r2SCAN+U predicts that MnSe₂O₅ in Pbcn has a compression modulus of 59 GPa.

r2SCAN meta-GGA predicts that BaZn₃F₉ in P6/mmm has a mean atomic volume of 13.8 Å³/atom.

r2SCAN meta-GGA predicts that Ag2CuPSe4 in I-4 has a crystallographic density D_x of 5.57 g/cc, an energy relative to the most stable decomposition products of 13 meV atom⁻¹ and a cohesive energy of 3.06 eV/atom.

HSE06 hybrid DFT gives sulfur on the tin site in HfSnS₃ in Pnma (remark: further charges may be stable) a (2+/0) CTL above the VBM of 0.31 eV and a (2+/0) CTL below the CBM of 1.36 eV.

HSE06 hybrid DFT gives Li2(O2)Br2 in C2/m a max. abs. magnetic moment per O atom (within atomic spheres) of 0.56 Bohr magnetons.

r2SCAN+rVV10 predicts that gallium(III) sulfide (Ga₂S₃) in Cm has a Ga 4s orbital occupancy per atom of 1.0, a mean energy of the filled gallium 4s states measured from the valence band edge of -8.20 eV, a Ga 4p orbital occupancy per atom of 1.7, a S 3p orbital occupancy per atom of 4.5 and a mean energy of the filled sulfur 3p states measured from the valence band edge of -3.24 eV.

r2SCAN meta-GGA predicts that BaAl₂Ge₂O₈ feldspar has an average QTAIM atomic volume of Ba of 26.0 Å³, an average QTAIM atomic volume of Al of 3.6 Å³, an average QTAIM atomic volume of Ge of 8.0 Å³ and an average QTAIM atomic volume of O of 18.6 Å³.

r2SCAN+rVV10 predicts that InAsS in Pnma has a total magnetic moment per atom of 0.00 μ_B/atom.

r2SCAN meta-GGA predicts that BaSrMg2Sn2 in P-3m1 has an average Ba Bader charge of 1.24 e, an average Sr Bader charge of 1.30 e, an average Mg Bader charge of 1.31 e and an average Sn Bader charge of -2.58 e.

r2SCAN meta-GGA predicts that Ru₂SnP in Pmmn has an interband part of Im ε(ω) at a photon energy of 0.5 eV of 52, an interband part of Im ε(ω) at a photon energy of 0.75 eV of 46, an interband part of Im ε(ω) at a photon energy of 1 eV of 24, an interband part of Im ε(ω) at a photon energy of 1.25 eV of 18, an interband part of Im ε(ω) at a photon energy of 1.5 eV of 17 and an interband part of Im ε(ω) at a photon energy of 2 eV of 14.

r2SCAN meta-GGA predicts that a (010)-oriented surface of Te₂Se in P2₁/c has a surface energy γ of 0.08 J/m2.

HSE06 hybrid DFT predicts that a (101)-oriented surface of ordered AgIn₀.₅Al₀.₅Te₂ in I4̄ (outermost layer Te, subsurface Al, Te and In, from the bulk band edges) has a surface ionization potential (IP) of 5.66 eV.

r2SCAN meta-GGA gives AgZn3InS5 in P1 (remark: signs depend on the cell's orientation) a r11^el of -1.63 pm/V, a r31^el of 0.69 pm/V, a r53^el of 0.68 pm/V, a r21^el of 0.57 pm/V, a r62^el of 0.56 pm/V and a r13^el of -0.20 pm/V.

r2SCAN meta-GGA predicts that the Se–Zn antisite pair in sphalerite zinc selenide (charge: 0) has a formation energy of a pair of neighbouring anti-site defects of 6.62 eV.

r2SCAN meta-GGA predicts that Y₂Mn₃FeGe₄ in P4̄m2 has an elastic modulus c11 of 154 GPa, an elastic modulus c12 of 58.2 GPa, an elastic modulus c13 of 54.4 GPa, an elastic modulus c33 of 171 GPa, an elastic modulus c44 of 61.0 GPa and an elastic modulus c66 of 61.7 GPa.

Experiment gives TiO2 (rutile, P42/mnm) a shear modulus of 111.5 GPa (polycrystal, 298 K). Experiment gives TiO2 (tetragonal) a Young's modulus of 283 GPa. r2SCAN meta-GGA gives TiO2 in P42/nnm a shear modulus G of 11 GPa and a Young's modulus E of 30 GPa.